{"compound": "orthorhombic-II ZrO₂", "method": "HSE06", "unit cell volume [Å³]": 120.0, "number of atoms in the cell": 12, "volume per atom [Å³]": 10.00}
{"compound": "potassium lithium antimonide KLi₂Sb", "space_group": "No. 166", "method": "AM05", "unit cell volume (hexagonal axes) [Å³]": 335.4, "number of formula units Z": 3, "volume per atom [Å³]": 27.95}
{"compound": "Mg-V-Rh compound MgVRh₂", "space_group": "No. 225", "method": "r²SCAN-L", "unit cell volume (Z = 4) [Å³]": 227.5, "volume per atom [Å³]": 14.22}
{"compound": "silver cadmium gallium selenide AgCd₂GaSe₄", "space_group": "No. 42", "method": "PBEsol", "unit cell volume (Z = 4) [Å³]": 839.2}
{"compound": "NdPS", "space_group": "No. 62", "method": "r²SCAN+rVV10", "unit cell volume [Å³]": 523.9, "number of formula units Z": 8}
{"compound": "Lu-Ni-Cu-Zn compound LuNiCuZn", "space_group": "No. 160", "method": "r2SCAN", "unit cell volume (hexagonal axes, 12 atoms) [Å³]": 191.5}
{"compound": "Mo-Ru-Al compound MoRu₂Al", "space_group": "No. 225", "method": "optB88-vdW", "unit cell volume [Å³]": 228.8, "number of atoms in the cell": 16}
{"compound": "BaUS3", "space_group": "Pnma", "method": "r²SCAN+rVV10", "unit cell volume [Å³]": 561.6, "number of atoms in the cell": 20}
{"compound": "strontium palladium gold silicide SrPdAuSi₂", "space_group": "No. 22", "method": "HSE06", "unit cell volume [Å³]": 381.9, "number of atoms in the cell": 20}
{"compound": "schreibersite (Fe₃P)", "method": "MS2", "unit cell volume [Å³]": 350.7, "number of formula units Z": 8, "volume per atom [Å³]": 10.96}
{"compound": "Sr₃TeO₄Br₂", "space_group": "No. 38", "method": "r2SCAN", "unit cell volume [Å³]": 429.4, "number of atoms in the cell": 20}
{"compound": "niobium molybdenum aluminum carbide Nb₂Mo₂AlC₃", "space_group": "No. 186", "method": "r2SCAN", "unit cell volume [Å³]": 200.8, "number of formula units Z": 2}
{"compound": "Co-In compound CoIn", "space_group": "No. 221", "method": "HISS", "remark": "doubtful", "unit cell volume (Z = 1) [Å³]": 35.37, "volume per atom [Å³]": 17.69}
{"compound": "aluminum antimonide AlSb", "space_group": "No. 136", "method": "LDA", "unit cell volume (8 atoms) [Å³]": 242.9}
{"compound": "strontium hafnium lead arsenide Sr₂Hf₂Pb₂As", "space_group": "No. 9", "method": "PBE", "unit cell volume (Z = 4) [Å³]": 810.2, "volume per atom [Å³]": 28.94}
{"compound": "Li-Ag compound LiAg₂", "space_group": "No. 227", "method": "HSE06", "unit cell volume (Z = 8) [Å³]": 475.9}